Simulation summary

SrTiO3(110)/P(010) heterojunction / r2SCAN+rVV10 with HSE06 band edges / valence band discontinuity ΔE_v (positive if higher in SrTiO3) -3.17 eV / conduction band discontinuity ΔE_c (positive if higher in SrTiO3) -0.23 eV
I4/mmm Ba3In2O6(001) on I-43m Li3NbO4(100) / r2SCAN+rVV10 with HSE06 band edges / valence band discontinuity ΔE_v (positive if higher in Ba3In2O6) 1.36 eV / conduction band discontinuity ΔE_c (positive if higher in Ba3In2O6) -2.01 eV